DFT results

| formula | symmetry | functional | compression modulus [GPa] |
|---|---|---|---|
| Zn2CdSeTe2 | #119 | Stillinger-Weber (force field) | 56 |